Computed values

## potassium radium chloride (K2RaCl4) (Cmcm)
r²SCAN+rVV10 results
unit cell volume: 917.3 Å³
number of atoms in the cell: 28

## lutetium niobium oxide (LuNbO4) (I41/amd)
HSE06 hybrid DFT results
unit cell volume (24 atoms): 338.2 Å³

## Ca2PCl (R-3m)
r²SCAN+rVV10 results
unit cell volume (hexagonal axes): 300.4 Å³
number of formula units Z: 3

## sodium nickel fluoride (Na2NiF6) (Fm-3m)
DFT (PBEsol) results
unit cell volume: 423.6 Å³
number of atoms in the cell: 36
volume per atom: 11.77 Å³